First-principles data

Formula, Symmetry, System, Method, Remark, Result
Ni₂AgGa₂, "P4/mbm, #127", -, r2SCAN, -, partial DOS of Ni 3d states at EF per eV and Ni atom 0.66; partial DOS of Ag 4d states at EF per eV and Ag atom 0.058; partial DOS of Ga 4s states at EF per eV and Ga atom 0.031; partial DOS of Ga 4p states at EF per eV and Ga atom 0.29
V2ZnB3, Cmcm, -, PBEsol, -, bulk modulus 212 GPa
kermesite (Sb₂OS₂), -, "S antisite on the O site, site 2i at 0.07 0.91 0.07", DD-RSH-CAM, further charges may be stable, (4+/2+) thermodynamic transition level above the valence band edge 0.86 eV; (4+/2+) thermodynamic transition level below the conduction band edge 1.31 eV; (2+/0) thermodynamic transition level above the valence band edge 1.09 eV; (2+/0) thermodynamic transition level below the conduction band edge 1.08 eV
ordered GeSe₀.₅S₀.₅, "P2₁/m, #11", F atom occupying a S lattice site, r2SCAN+rVV10 with HSE06 band edges, further charges may be stable, (1+/1-) thermodynamic transition level above the valence band edge 0.88 eV; (1+/1-) thermodynamic transition level below the conduction band edge 0.66 eV
Pd₃S₄, "Fd3̄m, #227", "neutral interstitial Pd, 56-atom cell, S-rich", rMS-RPBEl, doubtful: it includes the strain energy of another functional's geometry, ΔEf 1.2 eV
B2P2N2Br4Cl6, Cmce, -, r2SCAN+rVV10, -, avg. Bader charge (B) 1.96 e; avg. Bader charge (P) 3.15 e; avg. Bader charge (N) -2.19 e; avg. Bader charge (Br) -0.59 e; avg. Bader charge (Cl) -0.58 e
Sc₃Ru₂Si₃, "Cmcm, #63", -, r2SCAN, -, mean atomic volume 17 Å^3/atom
Cu₃NbSeTe₃, "R3m, #160", -, PBEsol, -, C13 20.92 GPa; C33 60.60 GPa; C44 24.01 GPa; VRH Poisson's ratio 0.237; longitudinal wave velocity of the polycrystalline aggregate 3.325 km s⁻¹; polycrystalline shear wave velocity 1.952 km s⁻¹